CaHf0.5Sn0.5O3/CaSnO3 on SrTiO3(001) was studied in a dielectric-dependent hybrid+SOC (remark: this method failed a lab check: barrier for electrons), where its CBM of the second layer relative to the first layer equals -1.99 eV. the interface of KNbO3 with BaTi0.25Sn0.75O3 grown on BaTi0.25Sn0.75O3(001) was studied in a dielectric-dependent hybrid+SOC (remark: this method failed a lab check: barrier for electrons), where its CBM of the second layer relative to the first layer equals 0.994 eV. Al0.5625Ga0.4375Sb/InP on InAs0.625P0.375(001) was studied in HSE06+SOC, where its CBM of the second layer relative to the first layer equals -0.788 eV, its VBM of the first layer relative to the second layer equals 0.801 eV, its calculated bandgap of the first layer equals 1.14 eV and its calculated bandgap of the second layer equals 1.15 eV. Within HSE06+SOC, the interface of Hg₀.₂₅Mg₀.₇₅S₀.₈₇₅Se₀.₁₂₅ with In₀.₃₇₅Ga₀.₆₂₅P₀.₃₇₅Sb₀.₆₂₅ grown on InP(110) (remark: this method failed a lab check: barrier for electrons) is found to have a CBM of the second layer relative to the first layer of 0.0513 eV. the interface of BaSnO₃ with LaLuO₃ grown on Ba₀.₅Sr₀.₅ZrO₃(001) was studied in a dielectric-dependent hybrid+SOC (remark: this method failed a lab check: barrier for electrons), where its CBM of the second layer relative to the first layer equals 4.52 eV. Si0.6875Ge0.3125/Si on Si(110) was studied in HSE06+SOC, where its CBM of the second layer relative to the first layer equals -0.066 eV, its VBM of the first layer relative to the second layer equals 0.341 eV, its calculated bandgap of the first layer equals 0.848 eV and its calculated bandgap of the second layer equals 1.123 eV. Within HSE06+SOC, Zn0.75Mg0.25S0.4375Se0.5625/In0.125Al0.875P0.9375Sb0.0625 on Ge(110) (remark: this method failed a lab check: barrier for electrons) is found to have a CBM of the second layer relative to the first layer of -0.021 eV. Within HSE06+SOC, the interface of Ge₀.₈₄₃₇₅Si₀.₁₅₆₂₅ with Ge₀.₂₁₈₇₅Si₀.₇₈₁₂₅ grown on Si(001) is found to have a CBM of the second layer relative to the first layer of -0.252 eV, a VBM of the first layer relative to the second layer of 0.656 eV, a calculated bandgap of the first layer of 0.552 eV and a calculated bandgap of the second layer of 0.956 eV. the interface of Cd₀.₈₁₂₅Zn₀.₁₈₇₅S with In₀.₁₂₅Al₀.₀₆₂₅Ga₀.₈₁₂₅As grown on Ge(110) was studied in HSE06+SOC (remark: this method failed a lab check: barrier for electrons), where its CBM of the second layer relative to the first layer equals 0.412 eV. Within HSE06+SOC, the interface of Ga₀.₂₅Al₀.₇₅As with AlAs grown on Al₀.₃₇₅Ga₀.₆₂₅As(001) is found to have a CBM of the second layer relative to the first layer of -0.141 eV, a VBM of the first layer relative to the second layer of 0.152 eV, a calculated bandgap of the first layer of 1.969 eV and a calculated bandgap of the second layer of 1.979 eV. the interface of In₀.₁₂₅Ga₀.₈₇₅As₀.₁₂₅P₀.₈₇₅ with Ga₀.₂₅In₀.₇₅P grown on GaAs(001) was studied in HSE06+SOC, where its CBM of the second layer relative to the first layer equals -0.245 eV, its VBM of the first layer relative to the second layer equals 0.089 eV, its calculated bandgap of the first layer equals 1.771 eV and its calculated bandgap of the second layer equals 1.615 eV. Within HSE06+SOC, the interface of Ge₀.₉₀₆₂₅Si₀.₀₉₃₇₅ with Si₀.₅₉₃₇₅Ge₀.₂₈₁₂₅Sn₀.₁₂₅ grown on Si₀.₇₅Ge₀.₂₅(001) is found to have a CBM of the second layer relative to the first layer of -0.270 eV, a VBM of the first layer relative to the second layer of 0.231 eV, a calculated bandgap of the first layer of 0.634 eV and a calculated bandgap of the second layer of 0.594 eV. As measured, the interface of Si with Si0.75Ge0.25 has a conduction band offset of 0 eV (in size, film, strained, on unstrained Si (y = 0), error 60 meV, in situ x-ray photoemission). As measured, the interface of Si0.75Ge0.25 with Si has a valence band offset of 0.13 eV (Si0.75Ge0.25's edge is the higher). Within HSE06+SOC, the interface of Si with Ge₀.₂₅Si₀.₇₅ grown on Si₀.₆₈₇₅Ge₀.₃₁₂₅(001) is found to have a CBM of the second layer relative to the first layer of 0.200 eV, a VBM of the first layer relative to the second layer of -0.133 eV, a calculated bandgap of the first layer of 0.918 eV and a calculated bandgap of the second layer of 0.985 eV. the interface of BiScO₃ with KTaO₃ grown on Ba₀.₅Pb₀.₅SnO₃(001) was studied in a dielectric-dependent hybrid+SOC (remark: this method failed a lab check: barrier for electrons), where its CBM of the second layer relative to the first layer equals -0.295 eV. Within HSE06+SOC, GaAs/AlAs0.625Sb0.375 on GaP0.625Sb0.375(001) is found to have a CBM of the second layer relative to the first layer of 0.139 eV, a VBM of the first layer relative to the second layer of -0.063 eV, a calculated bandgap of the first layer of 1.215 eV and a calculated bandgap of the second layer of 1.290 eV. the interface of CdTe₀.₁₂₅Se₀.₈₇₅ with MgTe₀.₆₈₇₅Se₀.₃₁₂₅ grown on CdSe₀.₆₂₅Te₀.₃₇₅(110) was studied in HSE06+SOC, where its CBM of the second layer relative to the first layer equals 1.443 eV, its VBM of the first layer relative to the second layer equals 0.221 eV, its calculated bandgap of the first layer equals 1.136 eV and its calculated bandgap of the second layer equals 2.800 eV.